First-principles data

According to BLYP, ZrCrAlC in P-6m2 (remark: another spin order may be lower) has a net magnetic moment of 1.41 μB per formula unit.